When CdSe (P63mc) is measured, the hole mass is 0.6 m_e (density-of-states). According to r2SCAN+rVV10, CdSe [Pm-3n] has an electron density of states mass of 0.13 m_e, an effective density of conduction states at 300 K of 1.1e+18 per cm³, a distance to the next conduction band of 1.91 eV, a hole mass of 0.62 m_e, a hole density of states mass of 2.4 m_e and an effective density of valence states at 300 K of 9.6e+19 per cm³.
At the r²SCAN level, Sr₈Rh₅ [Pm3̄m, #221] shows a field gradient Vzz (Sr) of -3.99 ×10²¹ V/m², a field gradient's asymmetry (Sr) of 0.00, a quadrupole coupling size (Sr) of 29.4 MHz and a highest NQR line (Sr) of 4.90 MHz.